Simulation summary

InCu₂Pd₅ (space group I4/mmm, no. 139); r2SCAN; size of the In NMR quadrupolar coupling CQ: 62.4 MHz; frequency of the uppermost In NQR line: 10.4 MHz